First-principles data

Crystal, Symmetry, Method, Remark, Enthalpy of mixing ΔH_mix with respect to pure P63/mmc copper and P63/mmc gold [meV/atom]
Au3Cu, No. 194, BEEF-vdW, doubtful: it includes the strain energy of another functional's geometry, -12.33